| Compound | Space group | Method | Remark | E_f [eV per atom] | observed |
|---|---|---|---|---|---|
| cubic CdO | No. 225 | DFT-PBEsol | - | -1.1 | formation enthalpy -61.7 kcal/mol (monteponite, 298 K) |
| orthorhombic NdGeH | No. 63 | DFT (r2SCAN) | - | -0.8 | - |
| rhombohedral Cs2FeSe2O6 | No. 166 | hybrid DFT (HSE06) | doubtful: it includes the strain energy of another functional's geometry | -1.3 | - |
| c-Zr3N4 | - | r2SCAN+D4 | - | -1.8 | - |